Compound, Symmetry, System, Functional, Remark, Result, experiment
SrNi6As2, P4/mmm, -, r²SCAN, -, imaginary dielectric function ε_2 (interband only) at 0.5 eV 75; imaginary dielectric function ε_2 (interband only) at 0.75 eV 51; imaginary dielectric function ε_2 (interband only) at 1 eV 35; imaginary dielectric function ε_2 (interband only) at 1.25 eV 27; imaginary dielectric function ε_2 (interband only) at 1.5 eV 22; imaginary dielectric function ε_2 (interband only) at 2 eV 14, -
"PdSi on Si(111), with segregated Se", -, -, r2SCAN with HSE06 band edges, this method failed its lab check, Schottky barrier to the conduction band 0.69 eV; Schottky barrier to the valence band 0.43 eV, -
TaNi2Al5 (100) surface, I4/mmm, 7.9 Å film, SG4, -, mean density of states in a window of roughly ±0.2 eV centred on E_F 0.373 states/eV per atom, -
In2LuAlSe2S4, P1, -, r²SCAN, -, computed bandgap energy 1.6 eV, -
SrLaS2F, P4/nmm, -, r²SCAN, -, shear modulus μ 12.4 GPa; elastic modulus (E) 34.8 GPa; lateral contraction ratio ν 0.40; ρ 4.23 g/cm3; B 58.4 GPa; universal anisotropic index 27, -
VO(H2PO2)2·H2O, C2/c, -, r2SCAN+U+rVV10, -, effective valence band density of states (300 K) 8.6e+20 per cm³; valence-band separation E_v1 − E_v2 within the VBM spin channel 0.00 eV; E_VBM − E_VBM(opposite spin) 1.54 eV, -
LiVF6, Fm-3m, -, PBEsol, without LO-TO splitting, maximum zone-center phonon frequency (no LO-TO splitting) 677 cm-1, -
MnSn2SbO8, Cmmm, -, r2SCAN+U and PBEsol+U, -, ion-clamped dielectric constant 5.19; vibrational part of the static dielectric constant 7.61; n 2.28; n_max − n_min 0.144; below-bandgap Fresnel reflectance 0.152; high-frequency polarizability α_∞ 19.2 Å³ per formula unit, -
wurtzite ZnPo, -, +2% biaxial strain in the (0001) plane, LDA (VWN), -, computed bandgap energy 0.0 eV, -
Zr4MnPd, P4/mcc, -, r²SCAN, -, average Bader volume of Zr 19.3 Å^3; average Bader volume of Mn 20.8 Å^3; average Bader volume of Pd 22.5 Å^3, -
CsLiGeP2, C2/m, -, r2SCAN+rVV10, -, convex hull distance ΔE_hull 56 meV per atom; energy of cohesion 3.19 eV atom⁻¹; ρ 3.60 g/cm3, -
Hg2ZnTe3, Cc, -, r2SCAN+rVV10, -, shear modulus μ 17 GPa; elastic modulus (E) 44 GPa, -
Sr2AlNbO6, P4/mmm, -, PBEsol, -, volume 12 Å3/atom, -
YHf2C3, P-3m1, -, PBEsol, -, volume 13 Å3/atom, -
Si, -, substitutional Bi impurity neighboring an interstitial F atom (Bi_Si–F_i), HSE06, -, "binding energy E_b ((Bi_Si-F_i)^{+2} from Bi_Si^{+1} + F_i^{+1}, > 0 is attractive) -0.48 eV; binding energy E_b ((Bi_Si-F_i)^{0} from Bi_Si^{+1} + F_i^{-1}, > 0 is attractive) 0.88 eV", -
V2Pd5Pt5, C2/m, -, r²SCAN, -, shear modulus μ 83.5 GPa; elastic modulus (E) 222 GPa; lateral contraction ratio ν 0.33; ρ 15.1 g/cm3; B 215 GPa; universal anisotropic index 0.65, -
double perovskite La2MgHfO6, -, -, r²SCAN, -, average on-site force constant of La 186 N/m; average on-site force constant of Mg 162 N/m; average on-site force constant of Hf 402 N/m; average on-site force constant of O 166 N/m, -
Ta4ZnB, P4/mcc, -, r²SCAN, -, imaginary dielectric function ε_2 (interband only) at 3 eV 17; imaginary dielectric function ε_2 (interband only) at 5 eV 10, -
Ta2VO6, P4_2/mnm, -, r2SCAN+U, -, magnitude of the V quadrupole coupling constant 1.77 MHz; highest nuclear quadrupole resonance frequency of vanadium 0.377 MHz, -
tetragonal BaO2, -, positive charge carriers (holes), HSE06 + SOC, -, maximum power factor per unit relaxation time (PF/τ) at 300 K 24 ×10¹⁰ W/(m K² s); maximum power factor per unit relaxation time (PF/τ) at 600 K 64 ×10¹⁰ W/(m K² s); maximum power factor per unit relaxation time (PF/τ) at 900 K 93 ×10¹⁰ W/(m K² s), -
KVO(PO4), P4/n, -, r2SCAN+U, -, computed E_g (direct) 2.31 eV, -
1T-PtS2, -, -, r²SCAN, -, computed largest gap near E_F 0.755 eV; computed energy gap between occupied and unoccupied states 0.755 eV, band gap 0.95 eV
Sr2NbN3, C2/c, positive charge carriers (holes), r2SCAN + SOC, -, Seebeck coefficient S at T = 900 K and doping concentration 1e+18 cm⁻³ 794 uV/K; Seebeck coefficient S at T = 900 K and doping concentration 1e+19 cm⁻³ 596 uV/K; Seebeck coefficient S at T = 900 K and doping concentration 1e+20 cm⁻³ 398 uV/K; Seebeck coefficient S at T = 900 K and doping concentration 1e+21 cm⁻³ 205 uV/K, -
C2H6O6S2Zn, Cc, -, r2SCAN+rVV10, -, valence-band hole effective mass at an angle of 2° to a 1.6 m_0; hole mass 2° off the ab-plane normal 32 m_0; m_h* along b 46 m_0, -